DFT results

Q: What does MACE-MPA-0 (machine-learned potential) give for tetragonal Sc2ZrNbGe2 (P-4m2, tetragonal)?
A: The elastic constant C44 is 52.29 GPa and the Poisson's ratio (Hill average) is 0.313.

Task: estimate the PET-MAD-S 1.6 (machine-learned potential) result for tetragonal Cs2SH2Br4 (I4/mmm, tetragonal).
Answer: elastic constant C44 4.90 GPa, Poisson's ratio (Hill average) 0.269, longitudinal speed of sound in a polycrystal 2.136 km/s, transverse speed of sound in a polycrystal 1.202 km/s and elastic Debye temperature 124.5 K